Calculated properties

[r2SCAN+rVV10] Hg2SO4 (P2/c): sulfur electric field gradient (Vzz) = -2.94 ×10²¹ V/m², asymmetry parameter η of the S EFG tensor = 0.82, magnitude of the S quadrupole coupling constant = 4.93 MHz, highest zero-field quadrupole resonance frequency of the S nuclei = 2.73 MHz
[r2SCAN+U] SrCa7Mn6Ti2O24 (Amm2): strontium electric field gradient (Vzz) = -4.45 ×10²¹ V/m², asymmetry parameter η of the Sr EFG tensor = 0.42, magnitude of the Sr quadrupole coupling constant = 32.8 MHz, highest zero-field quadrupole resonance frequency of the Sr nuclei = 5.39 MHz, titanium electric field gradient (Vzz) = -3.22 ×10²¹ V/m², asymmetry parameter η of the Ti EFG tensor = 0.10
[r2SCAN+U+rVV10] Mn2VCl6 (C2/m): manganese electric field gradient (Vzz) = 0.75 ×10²¹ V/m², asymmetry parameter η of the Mn EFG tensor = 0.09, magnitude of the Mn quadrupole coupling constant = 6.00 MHz, highest zero-field quadrupole resonance frequency of the Mn nuclei = 1.80 MHz, vanadium electric field gradient (Vzz) = 0.41 ×10²¹ V/m², asymmetry parameter η of the V EFG tensor = 0.06
[r2SCAN+rVV10] Ba3Sn2Sb2 (C2/m): tin electric field gradient (Vzz) = -12.9 ×10²¹ V/m², asymmetry parameter η of the Sn EFG tensor = 0.43, antimony electric field gradient (Vzz) = 31.4 ×10²¹ V/m², asymmetry parameter η of the Sb EFG tensor = 0.01, magnitude of the Sb quadrupole coupling constant = 412 MHz, highest zero-field quadrupole resonance frequency of the Sb nuclei = 123 MHz
[r2SCAN+rVV10] NpHBr2 (P6_3/mmc): hydrogen electric field gradient (Vzz) = -0.46 ×10²¹ V/m², asymmetry parameter η of the H EFG tensor = 0.02, magnitude of the H quadrupole coupling constant = 0.031 MHz, highest zero-field quadrupole resonance frequency of the H nuclei = 0.024 MHz, bromine electric field gradient (Vzz) = 3.87 ×10²¹ V/m², asymmetry parameter η of the Br EFG tensor = 0.21
[r2SCAN+rVV10] BaAg2TeSe4 (I222): silver electric field gradient (Vzz) = -12.7 ×10²¹ V/m², asymmetry parameter η of the Ag EFG tensor = 0.47, barium electric field gradient (Vzz) = -2.10 ×10²¹ V/m², asymmetry parameter η of the Ba EFG tensor = 0.94, magnitude of the Ba quadrupole coupling constant = 12.0 MHz, highest zero-field quadrupole resonance frequency of the Ba nuclei = 6.83 MHz
[r²SCAN] Pb3ZrTi2O9 (Cm): zirconium electric field gradient (Vzz) = 5.22 ×10²¹ V/m², asymmetry parameter η of the Zr EFG tensor = 0.18, magnitude of the Zr quadrupole coupling constant = 22.2 MHz, highest zero-field quadrupole resonance frequency of the Zr nuclei = 6.62 MHz
[r²SCAN] Ba3Pd4Sn2 (C2/m): tin electric field gradient (Vzz) = 6.04 ×10²¹ V/m², asymmetry parameter η of the Sn EFG tensor = 0.93
[r2SCAN+rVV10] RbUBr6 (R-3): rubidium electric field gradient (Vzz) = -0.94 ×10²¹ V/m², asymmetry parameter η of the Rb EFG tensor = 0.01, magnitude of the Rb quadrupole coupling constant = 3.02 MHz, highest zero-field quadrupole resonance frequency of the Rb nuclei = 1.51 MHz, bromine electric field gradient (Vzz) = 11.2 ×10²¹ V/m², asymmetry parameter η of the Br EFG tensor = 0.36
[r²SCAN] AgRuO4F (C2/m): silver electric field gradient (Vzz) = 4.68 ×10²¹ V/m², asymmetry parameter η of the Ag EFG tensor = 0.26, ruthenium electric field gradient (Vzz) = -4.89 ×10²¹ V/m², asymmetry parameter η of the Ru EFG tensor = 0.02, magnitude of the Ru quadrupole coupling constant = 54.3 MHz, highest zero-field quadrupole resonance frequency of the Ru nuclei = 16.3 MHz
[r2SCAN+rVV10] Cs2ThI4Br2 (C2/m): bromine electric field gradient (Vzz) = 5.80 ×10²¹ V/m², asymmetry parameter η of the Br EFG tensor = 0.86, magnitude of the Br quadrupole coupling constant = 43.3 MHz, highest zero-field quadrupole resonance frequency of the Br nuclei = 24.2 MHz
[r²SCAN] Sr3CaPa2N6 (C2/m): calcium electric field gradient (Vzz) = 2.47 ×10²¹ V/m², asymmetry parameter η of the Ca EFG tensor = 0.91, magnitude of the Ca quadrupole coupling constant = 2.43 MHz, highest zero-field quadrupole resonance frequency of the Ca nuclei = 0.475 MHz, protactinium electric field gradient (Vzz) = 38.1 ×10²¹ V/m², asymmetry parameter η of the Pa EFG tensor = 0.16